First-principles data

| formula | space group | method | cell volume V [Å³] | number of atoms in the cell |
|---|---|---|---|---|
| AlSb | Pmmn | MACE-MPA-0 (machine-learned potential) | 100.8 | 4 |